- Ba2Si (space group Pnma): r2SCAN max. principal κ<sub>L</sub> (300 K, BTE, r2SCAN) 1.09 W/mK